* ScPSe3S in P-1, Mg on Sc's site: r2SCAN+rVV10 with HSE06 band edges (remark: further charges may be stable) number of unpaired spins in charge state 0 1, number of unpaired spins in charge state -1 0.00
* Ba₂LaAg₅S₆ in C2/m, Mn_La center: r2SCAN with HSE06 band edges number of unpaired spins in charge state 0 4, number of unpaired spins in charge state -1 5
* spinel Mg₂GeO₄, V_Mg center: r2SCAN with HSE06 band edges (remark: further charges may be stable) number of unpaired spins in charge state -1 1, number of unpaired spins in charge state -2 0.00
* NaLi3SiO4 in I41/a, P on Si's site: r2SCAN with HSE06 band edges (remark: further charges may be stable) number of unpaired spins in charge state +1 0.00, number of unpaired spins in charge state 0 1
* Fe₂TiSi in Fm3̄m, V_Ti center: r2SCAN with HSE06 band edges number of unpaired spins in charge state +2 4, number of unpaired spins in charge state +1 1, number of unpaired spins in charge state 0 2, number of unpaired spins in charge state -1 1, number of unpaired spins in charge state -3 1, number of unpaired spins in charge state -4 0.00
* AgZn₂AlS₄ in I4̄2m, Ni_Zn center: r2SCAN with HSE06 band edges number of unpaired spins in charge state +1 3, number of unpaired spins in charge state 0 2, number of unpaired spins in charge state -1 1
* CuMgInTe3 in Cm, F on Te's site, site 2a at 0.84 0 0.6: r2SCAN+rVV10 with HSE06 band edges number of unpaired spins in charge state +1 0.00, number of unpaired spins in charge state 0 1, number of unpaired spins in charge state -1 0.00
* Ba2AlSbSe5 in Cmc21, Al vacancy: r2SCAN+rVV10 with HSE06 band edges (remark: further charges may be stable) number of unpaired spins in charge state +1 0.00, number of unpaired spins in charge state -2 1, number of unpaired spins in charge state -3 0.00
* maricite-type AgMgVO₄, Mg_V center: r2SCAN with HSE06 band edges (remark: further charges may be stable) number of unpaired spins in charge state -1 2, number of unpaired spins in charge state -2 1, number of unpaired spins in charge state -3 0.00
* fergusonite LaNbO₄, Cl_O center, Wyckoff site 8f, x = 0.24, y = 0.47, z = 0.18: r2SCAN with HSE06 band edges (remark: further charges may be stable) number of unpaired spins in charge state +1 0.00, number of unpaired spins in charge state 0 1
* SrCuTeF in P4/nmm, V_F center: r2SCAN with HSE06 band edges number of unpaired spins in charge state +1 0.00, number of unpaired spins in charge state 0 1, number of unpaired spins in charge state -1 0.00
* LaTa₃O₉ in C2/m, Ti_Ta center, atomic position 4i: 0.42, 0, 0.26: r2SCAN with HSE06 band edges number of unpaired spins in charge state +2 1, number of unpaired spins in charge state +1 0.00, number of unpaired spins in charge state 0 1, number of unpaired spins in charge state -1 0.00